DFT results

Crystal	Functional	Remark	Cahill-Pohl minimum thermal conductivity at 300 K [W/(m K)]	Cahill-Pohl minimum thermal conductivity at high temperature [W/(m K)]	Longitudinal speed of sound [km/s]	Transverse speed of sound [km/s]
amorphous Si60Al23Ca17 oxynitride with 59% N	r2SCAN+rVV10	a learned potential made the glass	1.4	1.8	8.09	4.60
amorphous Si95Al5 oxynitride with 52% N	r2SCAN+rVV10	a learned potential made the glass	1.4	1.9	8.41	4.93
amorphous 52.4SiO<sub>2</sub>-19Ta<sub>2</sub>O<sub>5</sub>-28.6ZrO<sub>2</sub> (mol%)	r2SCAN+rVV10	a learned potential made the glass	0.85	0.92	4.52	2.60
a-C<sub>54</sub>Si<sub>22</sub>N<sub>14</sub>O<sub>10</sub> (2.592 g/cc)	r2SCAN+rVV10	a learned potential made the glass	1.6	2.6	10.2	5.94